When a substitutional F impurity at the O site (FO) (next to 3 Lu) in hexagonal La₂LuScO₆ (P6̄m2) (on 1 of 24 sublattice sites) is calculated with DFT-HSE06 (remark: doubtful: the cell, or its vacuum, may be too small for this result), the calculated widest gap near the Fermi level is 2.906 eV and the calculated gap between filled and empty levels is 1.302 eV.
We ran DFT-r2SCAN on rhombohedral Rb₂ZnSiH₆(0001) surface (R3̄m) and found that its surface ionization energy is 5.62 eV.